## RuCo5 (C2/m)
DFT-PBEsol results
conventional cell volume: 131.3 Å³
number of formula units Z: 2

## MnFe4Al3 (P4/mmm)
DFT-PBEsol results
unit cell volume: 89.50 Å³
number of atoms in the cell: 8

## NiInCu2 (I-4m2)
DFT-PBEsol results
unit cell volume: 105.3 Å³
number of atoms in the cell: 8

## AlBr3 (C2/m)
PBE+D3(BJ) results
conventional cell volume: 434.3 Å³
number of formula units Z: 4
volume per atom: 27.14 Å³